Simulation summary

Within r2SCAN, SrIr₂O₆ (P-31m) is found to have an averaged Sr self-IFC of 88 N/m, an averaged Ir self-IFC of 648 N/m and an averaged O self-IFC of 218 N/m.